Simulation summary

Calculations on orthorhombic Ba2GeN (Pnma) with r2SCAN+rVV10 yield a bulk elastic modulus of 39 GPa.
Calculations on tetragonal Ga4AlSb4As (I-4m2) with LDA yield a bulk elastic modulus of 59 GPa.
Calculations on orthorhombic Cd2PtO4 (Cmmm) (fixed Ca2PtO4 cell) with MACE-MPA-0 (machine-learned potential) yield a bulk elastic modulus of 102 GPa.
Calculations on orthorhombic La3SiSb (Cmmm) with r2SCAN+rVV10 yield a bulk elastic modulus of 57 GPa.
Calculations on monoclinic BaCu2SiTe3Se (Cm) with SevenNet-l3i5 (machine-learned potential) yield a bulk elastic modulus of 27 GPa.
Calculations on BeAg2SnSe4 (I-42m) with PET-OMat-S (machine-learned potential) yield a bulk elastic modulus of 50 GPa.
Calculations on trigonal V10Si6B (P-31m) with r²SCAN yield a bulk elastic modulus of 213 GPa.
With r2SCAN+rVV10, we obtain for monoclinic La6SbAs3S2 (C2/m) a bulk elastic modulus of 72 GPa.